monoclinic CaV₄O₁₀ (Pm, #6), chromium-for-vanadium substitution (Cr_V) (site 2 of 4), substitution level 1/8; PBEsol+DMFT (remark: doubtful: differences from other cells or methods may come from unequal k-meshes, smearings or other settings); maximum long-time d-shell magnetic moment in the paramagnetic phase: 0.996 Bohr magnetons; largest instantaneous d-electron local moment: 1.750 Bohr magnetons
rhombohedral CaHfO₃ (calcium hafnium oxide) (R3c, #161); r²SCAN; lowest optical phonon frequency at Γ (imaginary shown as negative): 160.9 cm^-1; average electronic part of the relative permittivity: 3.992; polarization-averaged long-wavelength refractive index: 1.998; birefringence Δn (ne − no): -0.034
MgTa5Ir6 (Immm); r²SCAN; bulk modulus B: 273 GPa
monoclinic KBa₂TcO₆ (P2₁/c, #14); r2SCAN shifted to the HSE06 gap; calculated E_onset − Eg: 0.27 eV; direct absorption edge (α = 10 μm⁻¹): 3.10 eV; direct optical absorption coefficient α at λ = 589 nm: 0.00 per μm; ideal PCE at 0.5 μm absorber thickness (direct transitions only): 6.2 %
orthorhombic Pd₂Sn (001) surface (Pnma, #62), top layer Pd, then Sn; r²SCAN; outward relaxation of surface Pd atoms relative to the slab center: -0.21 Å
monoclinic CsTaSBr₄ (C2, #5); r2SCAN+rVV10; energy above the convex hull: 26 meV per atom; atomisation energy per atom: 3.96 eV/atom; ρ: 4.91 g/cc; formation enthalpy with spin-orbit coupling: -1.373 eV/atom
tetragonal RbInPo₂ (I4/mcm, #140); r2SCAN+rVV10; hole eff. mass (ab plane): 0.63 m_0; hole effective mass along [001]: 1.1 m_0
rhombohedral Fr₂BaZn₃F₁₂ (R3̄m, #166); r²SCAN; Vzz(Zn): -1.90 ×10²¹ V/m²; electric field gradient asymmetry η at the zinc nucleus: 0.96; size of the Zn NMR quadrupolar coupling CQ: 5.59 MHz; highest-frequency Zn NQR line: 1.49 MHz
rhombohedral Ca₃Pd₈Cu (R3m, #160); r²SCAN; average Bader charge of Ca: 1.40 e; average Bader charge of Pd: -0.54 e; average Bader charge of Cu: 0.09 e
BaSiN2 (Cmce), Fe on Si's site, in the growth that favours it most; r2SCAN with HSE06 band edges; formation energy at the VBM for charge state -4: 14.58 eV
orthorhombic Ba₃PdAs₄ (Immm, #71); r2SCAN+rVV10; nearest-neighbour spacing d(As–As): 2.51 Å; dNN(Pd–As): 2.51 Å; dNN(Ba–As): 3.28 Å
monoclinic YLu₃Sb₂Te₂ (Cm, #8); r2SCAN+D3(BJ)-ATM; cell volume per atom: 28 Å3/atom